Computed values

r²SCAN predicts that La2Pt3AuZn4 [P-4m2] has a Vzz(La) of 2.89 ×10²¹ V/m², an asymmetry parameter η of the La EFG tensor of 0.54, a La quadrupolar coupling constant CQ (absolute value) of 14.4 MHz and a maximum lanthanum nuclear quadrupole resonance (NQR) frequency of 2.99 MHz.
r²SCAN gives Zr2CAs [P63/mmc] a Vzz(As) of -2.97 ×10²¹ V/m², an asymmetry parameter η of the As EFG tensor of 0.00, an As quadrupolar coupling constant CQ (absolute value) of 22.3 MHz and a maximum arsenic nuclear quadrupole resonance (NQR) frequency of 11.2 MHz.
r²SCAN gives Li2PbBeO4 [I-4] a Vzz(Pb) of -2.07 ×10²¹ V/m², an asymmetry parameter η of the Pb EFG tensor of 0.00, a Vzz(Be) of 0.06 ×10²¹ V/m², an asymmetry parameter η of the Be EFG tensor of 0.00, a Be quadrupolar coupling constant CQ (absolute value) of 0.076 MHz and a maximum beryllium nuclear quadrupole resonance (NQR) frequency of 0.038 MHz.
r²SCAN predicts that HfZrTi2P2 [I4mm] has a Vzz(Hf) of -15.5 ×10²¹ V/m², an asymmetry parameter η of the Hf EFG tensor of 0.00, a Hf quadrupolar coupling constant CQ (absolute value) of 1261 MHz, a maximum hafnium nuclear quadrupole resonance (NQR) frequency of 270 MHz, a Vzz(Zr) of -5.91 ×10²¹ V/m² and an asymmetry parameter η of the Zr EFG tensor of 0.00.
r²SCAN gives YAsSe [I4/mmm] a Vzz(Se) of -3.86 ×10²¹ V/m² and an asymmetry parameter η of the Se EFG tensor of 0.00.
r²SCAN predicts that CsLaNb2O7 [P4/mmm] has a Vzz(Cs) of 1.93 ×10²¹ V/m², an asymmetry parameter η of the Cs EFG tensor of 0.00, a Cs quadrupolar coupling constant CQ (absolute value) of 0.160 MHz, a maximum cesium nuclear quadrupole resonance (NQR) frequency of 0.034 MHz, a Vzz(La) of 3.70 ×10²¹ V/m² and an asymmetry parameter η of the La EFG tensor of 0.00.
r²SCAN+rVV10 predicts that In2(C2O4)3·6H2O [P21/c] has a Vzz(In) of 2.23 ×10²¹ V/m², an asymmetry parameter η of the In EFG tensor of 0.38, an In quadrupolar coupling constant CQ (absolute value) of 41.7 MHz and a maximum indium nuclear quadrupole resonance (NQR) frequency of 6.87 MHz.
r²SCAN predicts that PbAl2S4 [Cccm] has a Vzz(Pb) of 8.39 ×10²¹ V/m², an asymmetry parameter η of the Pb EFG tensor of 0.58, a Vzz(Al) of -1.28 ×10²¹ V/m², an asymmetry parameter η of the Al EFG tensor of 0.30, an Al quadrupolar coupling constant CQ (absolute value) of 4.53 MHz and a maximum aluminum nuclear quadrupole resonance (NQR) frequency of 1.34 MHz.